Simulation summary

According to PBEsol, c-titanium(IV) sulfide has a unit cell volume (Z = 16) of 888.9 Å³.

At the r2SCAN level, the lutetium gallium oxide LuGaO₃ (P6₃cm) shows a unit-cell volume (30 atoms) of 354.3 Å³.